First-principles data

| Crystal | Symmetry | Case | Functional | Remark | ΔE_sub [eV] |
|---|---|---|---|---|---|
| C6Ta4TiW | P3m1, no. 156 | hafnium-on-tantalum substitution (Hf_Ta) (site 2 of 4), 1 in 16 | DFT-HSE06 | doubtful: it includes the strain energy of another functional's geometry | -0.6 |
| MoTa4W5 | P4/mmm, no. 123 | zirconium-on-tantalum substitution (Zr_Ta) (site 1 of 2), 1 in 16 | DFT-r2SCAN | - | 1.0 |
| AlCu3 | Pm-3n, no. 223 | germanium-on-aluminum substitution (Ge_Al), 1 in 8 | MACE-MPA-0 (machine-learned potential) | - | 0.7 |
| TeZr | - | chlorine-on-tellurium substitution (Cl_Te) in a sheet, 1 in 18 | DFT-r2SCAN | doubtful | 0.1 |
| Al5As4Sb | Cm, no. 8 | silicon-on-arsenic substitution (Si_As) (site 2 of 4), 1 in 20 | DFT (LDA) | doubtful: it includes the strain energy of another functional's geometry | 1.9 |
| Ba2MgBi2 | C2/c | Na substituting for Mg, 1 in 6 | DFT-r2SCAN | - | 0.7 |
| boron carbide (B13C2) | - | gallium-on-boron substitution (Ga_B) (next to 5 B and 1 C), 1 in 52 | DFT (LDA) | doubtful: it includes the strain energy of another functional's geometry | 2.5 |